DFT results

At the DFT (r2SCAN) level, Ni5Ag (space group Cmmm, orthorhombic) (remark: another spin order may be lower) shows a total magnetic moment per formula unit of 3.43 μ_B.
At the DFT (r2SCAN) level, NaRuIrO6 (space group P21/m, monoclinic) shows a total magnetic moment per formula unit of 0.00 μ_B.
According to DFT (r2SCAN), La3Sb2Te (space group Immm, orthorhombic) has a total magnetic moment per formula unit of 0.00 μ_B.
According to DFT (r2SCAN), CaMn3Pt4O12 (space group Im-3) (remark: the magnetic order is undecided) has a total magnetic moment per formula unit of 14.99 μ_B.
According to DFT (r2SCAN), Rb6MnFeO5 (space group Cm, monoclinic) (remark: another spin order may be lower) has a total magnetic moment per formula unit of 1.00 μ_B.
According to hybrid DFT (HSE06), Hg2Mn2S3Te (space group Pm, monoclinic) has a total magnetic moment per formula unit of 0.00 μ_B.
According to DFT (PBE), Li3F5 (space group P42/m, tetragonal) has a total magnetic moment per formula unit of 0.00 μ_B.
According to DFT (r2SCAN), Cs3MgFe2F9 (space group P63/mmc, hexagonal) has a total magnetic moment per formula unit of 0.00 μ_B.
According to DFT (r2SCAN), Mn2CoPo (space group P4/nmm, tetragonal) has a total magnetic moment per formula unit of 9.0 μ_B.
At the hybrid DFT (HSE06) level, Mg3CdTe4 (space group Pmn21, orthorhombic) shows a total magnetic moment per formula unit of 0.00 μ_B.
According to hybrid DFT (HSE06), Na3ScBr6 (space group P-31c) has a total magnetic moment per formula unit of 0.00 μ_B.
At the r²SCAN+rVV10 level, Cs2LaUS4 (space group P2/m) shows a total magnetic moment per formula unit of 3.00 μ_B.
According to r²SCAN+U, Ba3Fe2ScO9 (space group P-3m1, trigonal) has a total magnetic moment per formula unit of 7.0 μ_B.
At the DFT (r2SCAN) level, ThPuS2 (space group R-3m) shows a total magnetic moment per formula unit of 0.00 μ_B.
According to PBEsol+SOC, MnSnGe (space group I4mm, tetragonal) (remark: another spin order may be lower) has a total magnetic moment per formula unit of 2.66 μ_B.
At the revTPSS level, MnV2O4 (space group Fd-3m) shows a total magnetic moment per formula unit of 1.00 μ_B.
According to DFT (r2SCAN), Re2FeSi (space group Fm-3m, cubic) has a total magnetic moment per formula unit of 0.00 μ_B.
At the DFT (r2SCAN) level, IrSbP (space group P21212, orthorhombic) shows a total magnetic moment per formula unit of 0.00 μ_B.
According to DFT (r2SCAN), SnGeC (space group P-3, trigonal) (remark: the magnetic order is undecided) has a total magnetic moment per formula unit of 0.08 μ_B.
At the r²SCAN+rVV10 level, Li2Ca3Ge2Te6 (space group R-3m, rhombohedral) shows a total magnetic moment per formula unit of 0.00 μ_B.
According to mBEEF, VCo3 (space group I4/mmm, tetragonal) (remark: doubtful; another spin order may be lower) has a total magnetic moment per formula unit of 2.93 μ_B.
At the DFT (r2SCAN) level, V6Fe3B (space group Cmcm) shows a total magnetic moment per formula unit of 0.00 μ_B.
According to DFT (r2SCAN), MgAl2GeN4 (space group I-4, tetragonal) has a total magnetic moment per formula unit of 0.00 μ_B.
At the DFT (r2SCAN) level, Cs2Au2CdBi2 (space group Ibam, orthorhombic) shows a total magnetic moment per formula unit of 0.00 μ_B.